Q: What does r²SCAN give for a (111)-oriented surface of Y-Cu-Ag-In compound YCuAgIn (F-43m) (Ag termination above In)?
A: The electron work function is 3.9 eV.

Q: What does r²SCAN give for a (001)-oriented surface of Dy-Pd-Ga compound DyPd₂Ga (Pnma) (DyGa termination above 2 Pd)?
A: The specific surface energy is 1.4 J/m^2.